First-principles data

| Formula | Symmetry | Case | Method | Remark | Calculated direct band gap [eV] |
|---|---|---|---|---|---|
| AgFe2SbTe4 | Aem2 | -2.4% biaxial strain in the (001) plane | HSE | doubtful | 0.500 |
| AlB2N3 | No. 8 | -2% uniaxial strain parallel to [100] | HSE | - | 4.691 |
| zinc tungstate (ZnWO4) | No. 88 | - | ωB97X | - | 9.037 |
| AlAs2In4Sb3 | No. 44 | at the lattice parameters of Ga4AlSb3As2 | HSE | - | 1.393 |
| thallium hexafluoroantimonate (TlSbF6) | No. 148 | at the lattice parameters of TlUF6 | PBEsol+U | - | 4.506 |
| Cl2F12KRb | No. 148 | -2% (11-20) biaxial strain | HSE | - | 4.619 |
| SrCaAuSb | F-43m | +1.5% uniaxial strain along [100], other dimensions held | TASK | - | 1.299 |
| Ca2HfO4 | No. 139 | 15 GPa | LDA | - | 3.625 |